Simulation summary

crystal & symmetry & theory & result \\
\hline
Tl$_3$InAt$_4$ & No. 139 & r2SCAN shifted to the HSE06 gap + SOC & refractive index at 589 nm (E ⊥ c) 3.78; refractive index along the c axis at 589 nm 3.80 \\
Li$_3$Cu$_3$Ta$_2$S$_8$ & No. 23 & r2SCAN shifted to the HSE06 gap & refractive index along the a axis at 589 nm 2.51; refractive index at 589 nm for light polarized along b 2.24; refractive index along the c axis at 589 nm 2.41 \\
BaRuO$_4$Cl & No. 2 & r2SCAN shifted to the HSE06 gap & RI at 589 nm (vibration direction 49° from b) 1.62; refractive index n for 589 nm light polarised nearly normal to the b–c plane 1.87; principal refractive index at 589 nm (axis inclined 37° to c) 2.01 \\
UTl2Cl6 & P2_1/c, No. 14 & r2SCAN+U shifted to the HSE06 gap & n (λ = 589 nm, E at 26° to a) 1.84; principal refractive index at 589 nm (axis inclined 60° to c) 1.85; refractive index at 589 nm for light polarized along b 1.86 \\